Formula & Symmetry & System & Theory & Remark & Net magnetic moment [μB/atom] \\
\hline
CeP$_{2}$Se$_{6}$Tl & P2$_{1}$/c, #14 & - & r2SCAN+rVV10 & - & 0.10 \\
(1 1 0)-oriented AsCCr$_{3}$ surface & Cmcm, #63 & 5.6 Å film & r²SCAN & not the ground state; doubtful & 1.26 \\
InPt$_{8}$Si$_{7}$Ti$_{8}$ & F-43m, #216 & - & GGA-PBEsol & - & 0.00 \\
CoFe$_{8}$PdPt$_{6}$ & P-1, #2 & at 20 GPa & GGA-PBEsol & - & 1.56 \\
FeP$_{4}$Ru$_{6}$ & P-6m2, #187 & - & r²SCAN & - & 0.00 \\
F$_{6}$Fe$_{2}$Zn & P4$_{2}$/mnm, #136 & - & r2SCAN+U & - & 0.00 \\
C$_{28}$H$_{2}$O$_{2}$N$_{28}$S$_{12}$ & P-1, #2 & - & HSE06+D3 & - & 0.00 \\
hexagonal antiperovskite Ba$_{3}$NSb & - & - & r²SCAN & - & 0.00 \\
InSb$_{2}$Se$_{3}$ & P-3m1, #164 & - & vdW-DF-cx & - & 0.00 \\
TlNpSnCl6 & P-31c & - & r2SCAN+rVV10 & - & 0.00 \\
CuMgZr & I4mm, #107 & - & r²SCAN & - & 0.27 \\
Bi$_{2}$FeSc$_{3}$Zr$_{3}$ & P-62m, #189 & - & r²SCAN & - & 0.13 \\